DFT results

TaNa₃F₈ in No. 15 was studied in r2SCAN meta-GGA, where its elastic constant (C46) equals 3.6 GPa.

the cubic CsCl (100)/monoclinic Y₂SiO₅ (101̄) interface was studied in r2SCAN+rVV10, where its work of separation equals 0.74 J/m², its shortest distance across equals 2.66 Å and its interface dipole equals 0.67 eV.

Ag₅Y₄La in No. 123 was studied in r2SCAN meta-GGA, where its field gradient Vzz (La) equals -8.27 ×10²¹ V/m², its field gradient's asymmetry (La) equals 0.00, its quadrupole coupling size (La) equals 41.2 MHz and its highest NQR line (La) equals 8.83 MHz.

Within r2SCAN meta-GGA, Al₃Nb₃Ti₂ in No. 47 is found to have a volume of 16.8 Å³ per atom.

Within r2SCAN+rVV10 with HSE06 band edges, Hg on Cd's site in HgCd3Cl8 in R-3m (in equilibrium with the phases into which the crystal would decompose) (remark: further charges may be stable) is found to have a formation energy with Fermi level in mid gap of 0.09 eV.

wurtzite BeTe in P63mc (+1.2% biaxial strain in the (0001) plane) was studied in PET-MAD-S 1.6 (machine-learned potential), where its energy relative to the unstrained cell equals 2.638 meV/atom and its mean in-plane stress, positive in tension equals 1.516 GPa.

Tc₃K₂S₆ in No. 15 was studied in r2SCAN meta-GGA, where its elastic constant (C11) equals 71.1 GPa, its elastic constant (C12) equals 24.5 GPa, its elastic constant (C13) equals 16.0 GPa, its elastic constant (C22) equals 55.2 GPa, its elastic constant (C23) equals 30.5 GPa and its elastic constant (C33) equals 77.6 GPa.

Cs₂Se₃ in No. 36 was studied in r2SCAN+rVV10, where its percent change of axes for 1 percent of volume (a) equals 0.35, its percent change of axes for 1 percent of volume (b) equals 0.20 and its percent change of axes for 1 percent of volume (c) equals 0.46.

Mn₂SrAs₂ in No. 139 was studied in r2SCAN meta-GGA, where its elastic constant (C11) equals 116 GPa, its elastic constant (C12) equals 17.1 GPa, its elastic constant (C13) equals 29.2 GPa, its elastic constant (C33) equals 80.8 GPa, its elastic constant (C44) equals 10.6 GPa and its elastic constant (C66) equals 30.8 GPa.

Within GGA-PBEsol, ordered In₀.₄Ga₀.₄Al₀.₂As in No. 44 (remark: without LO-TO splitting) is found to have a highest zone-center phonon frequency of 341 cm⁻¹.

The Y_{Al}-Vac_{O} complex in alpha-Al₂O₃ in No. 167 was studied in PBE0, where its binding energy (positive if they attract) (Y_Al(0) + v_O(+2) → Y_Al–v_O(+2)) equals 0.96 eV, its binding energy (positive if they attract) (Y_Al(0) + v_O(+1) → Y_Al–v_O(+1)) equals 1.07 eV, its binding energy (positive if they attract) (Y_Al(0) + v_O(0) → Y_Al–v_O(0)) equals 0.83 eV, its binding energy (positive if they attract) (Y_Al(0) + v_O(-1) → Y_Al–v_O(-1)) equals 1.82 eV and its binding energy (positive if they attract) (Y_Al(0) + v_O(-2) → Y_Al–v_O(-2)) equals 1.83 eV.

V₂FeAg₂RbO₈ in No. 147 was studied in r2SCAN+U shifted to the HSE06 gap, where its refractive index at long wavelengths equals 2.16, its electronic permittivity equals 4.65, its refractive index at 589 nm equals 2.26, its birefringence at long wavelengths equals 0.044, its birefringence at 589 nm equals 0.043 and its Abbe number equals 14.

Within r2SCAN+rVV10, ordered CdSe₀.₂S₀.₈ in No. 4 is found to have a shear modulus of 15 GPa and a Young's modulus of 43 GPa.

Within r2SCAN meta-GGA, CdGeAsP in No. 9 is found to have a strongest infrared line of 367 cm-1, a strongest infrared line's intensity of 174 km/mol, a total infrared intensity of 970 km/mol and a highest polar longitudinal frequency of 378 cm-1.

Within r2SCAN meta-GGA, LaBa₂SbO₆ in No. 225 (remark: has imaginary modes) is found to have an electronic permittivity of 4.00, a refractive index of 2.00, a birefringence of 0.000, a reflectance below the gap of 0.111, an electronic polarisability of 19.4 Å³ per formula unit and a highest polar longitudinal frequency of 706 cm-1.

Within HSE06 hybrid DFT, Tb₆Cs₂N₂Te₇ in No. 12 (remark: 4f levels left out) is found to have a computed least direct gap of 1.50 eV, a computed band gap with spin-orbit coupling of 1.23 eV and a computed least direct gap with spin-orbit coupling of 1.36 eV.